Crystal & Space group & Case & Method & Remark & Defect formation enthalpy ΔH$_f$ [eV] \\
\hline
Ta$_3$W$_2$Mo$_3$ & R$\bar{3}$m & neutral B interstitial (B$_\text{i}$), 32-atom cell, from the pure elements & PBEsol & - & 1.41 \\
BaCu$_2$Al$_3$ & P6/mmm & neutral Cu monovacancy (V$_\text{Cu}$), 36-atom cell, from the pure elements & r2SCAN & - & 0.82 \\
SnSi3C2Ge2 & P3m1 & neutral C vacancy (next to 3 Si and 1 Sn), 32-atom cell, from the pure elements & WC & doubtful: it includes the strain energy of another functional's geometry & -0.16 \\
Ba$_2$ZrTiO$_6$ & Fm$\bar{3}$m & neutral Cu interstitial (Cu$_\text{i}$), 30-atom cell, from the pure elements & HSE06 & doubtful: a missing or small moment may come from starting with too little spin, or none & 5.02 \\
Pb$_2$Y$_2$O$_7$ & Fd$\bar{3}$m & neutral O monovacancy (V$_\text{O}$), O-rich & HSE06 & - & 1.79 \\
SnGe$_7$Te$_8$ & R3m & neutral Sn monovacancy (V$_\text{Sn}$), Sn-rich & r2SCAN+rVV10 & - & 0.27 \\
Ca$_3$Ag$_8$ & Im$\bar{3}$m & neutral Ca monovacancy (V$_\text{Ca}$), Ca-rich & r2SCAN & - & 1.87 \\
LaScPd$_2$ & P4/mmm & neutral Pd-on-Sc antisite defect (Pd$_\text{Sc}$), 32-atom cell, from the pure elements & optB88-vdW & doubtful: it includes the strain energy of another functional's geometry & 0.94 \\
Mn$_2$AgSnSe$_4$ & I$\bar{4}$2m & neutral Mn monovacancy (V$_\text{Mn}$), 32-atom cell, from the pure elements & PBEsol & - & 0.13 \\
TiIr$_4$Zn$_2$Ga & P4/mmm & neutral Ti-on-Ir antisite defect (Ti$_\text{Ir}$), 32-atom cell, from the pure elements & r2SCAN+SOC & doubtful: it includes the strain energy of another functional's geometry & 0.65 \\
RbK2IrH6 & Fm-3m & neutral Rb-on-K antisite, 30-atom cell, from the pure elements & LDA & doubtful: it includes the strain energy of another functional's geometry & -0.08 \\
Pb$_8$S$_5$SeTe$_2$ & P2/m & neutral Se-on-Pb antisite defect (Se$_\text{Pb}$) (next to 4 S and 2 Te), 32-atom cell, from the pure elements & PET-OMat-S (machine-learned potential) & - & 1.78 \\
Sc$_2$TiMnSi$_2$ & P$\bar{4}$m2 & neutral H interstitial (H$_\text{i}$), 24-atom cell, from the pure elements & MACE-MPA-0 (machine-learned potential) & - & -0.74 \\
Pb3SeTe2 & P-1 & neutral Te vacancy (site 2 of 3), 24-atom cell, from the pure elements & r2SCAN & doubtful & 2.54 \\
Ga$_3$B$_5$N$_4$As$_4$ & Cm & neutral As-on-Ga antisite defect (As$_\text{Ga}$) (next to 2 N), 32-atom cell, from the pure elements & PBEsol & doubtful & 1.74 \\
ZrTi$_2$Al$_5$ & C2/m & neutral Al-on-Ti antisite defect (Al$_\text{Ti}$), 32-atom cell, from the pure elements & r2SCAN & - & 0.40 \\
Ru2Pt5AgAl7 & Cm & neutral Ru vacancy (site 1 of 2), 45-atom cell, from the pure elements & PBEsol & - & 0.69 \\
Ti4Pt4GeSi3 & R3m & neutral Si vacancy (site 1 of 3), 36-atom cell, from the pure elements & r2SCAN & - & 4.38 \\
Heusler Co$_2$ZrSn & Fm$\bar{3}$m & neutral Zr monovacancy (V$_\text{Zr}$), Zr-rich & r2SCAN & ends as Co on Zr's site beside a vacancy of Co & 3.32 \\
MgZn$_5$SSe$_5$ & Cm & neutral Se monovacancy (V$_\text{Se}$) (site 5 of 5), 36-atom cell, from the pure elements & MS-PBEl & doubtful: it includes the strain energy of another functional's geometry & 3.48 \\
kaliochalcite (KH$_3$Cu$_2$S$_2$O$_{10}$) & - & neutral Cu monovacancy (V$_\text{Cu}$), 36-atom cell, from the pure elements & r2SCAN+D4 & doubtful: it includes the strain energy of another functional's geometry & 3.37 \\
PtCs2Cl2Br2 & No. 25 & V_Br[0] defect, pure-element reservoirs, 28-atom supercell & r2SCAN+D3(BJ)-ATM & - & 2.85 \\
SrCuGaSi$_2$ & I$\bar{4}$m2 & neutral Ga monovacancy (V$_\text{Ga}$), 25-atom cell, from the pure elements & r2SCAN & - & 0.57 \\
PdAu$_2$Al$_6$ & C2/m & neutral Al monovacancy (V$_\text{Al}$) (next to 6 Al, 2 Au and 2 Pd), 45-atom cell, from the pure elements & HSE06 & doubtful: it includes the strain energy of another functional's geometry & 2.15 \\